When LuMnFeO4 (space group R3m) is calculated with r2SCAN+U, the magnetisation μ₀M with spins free to rotate is 0.00 T and the resultant moment per magnetic site with spin orientations relaxed is 0.00 μ_B.
When CdFe2S4 (space group P-42_1m) is calculated with r²SCAN, the magnetisation μ₀M with spins free to rotate is 0.00 T and the resultant moment per magnetic site with spin orientations relaxed is 0.00 μ_B.